Crystal, Symmetry, Case, Method, Result
monoclinic W2Co3Pt4, "C2/m, No. 12", -, DFT-r2SCAN, absolute value of the spin moment μ_S at the W site (SOC included) 0.19 μB; total spin magnetic moment with spin-orbit coupling 0.31 μB per formula unit
monoclinic Sr6Mn2RuO12, "C2/m, No. 12", -, r2SCAN+U, volume magnetization μ_0M 0.17 T; electron spin polarisation at ε_F 100 %
monoclinic LaTaN3, "Cm, No. 8", T = 600 K, DFT-r2SCAN, upper cut-off frequency enclosing 50% of the integrated spectral thermal conductivity κ(ω) for 100 nm grains 76 cm-1; upper cut-off frequency enclosing 90% of the integrated spectral thermal conductivity κ(ω) for 100 nm grains 339 cm-1
hexagonal Mg6CrN5, "P63/mcm, No. 193", -, r2SCAN shifted to the HSE06 gap, calculated excess of the optical onset over the energy gap 0.10 eV; photon energy at which the direct absorption coefficient reaches 10 μm⁻¹ 3.40 eV; direct-transition absorption coefficient α(589 nm) 0.00 per μm; theoretical maximum power conversion efficiency of a 0.5 μm thick solar cell from direct absorption 8.9 %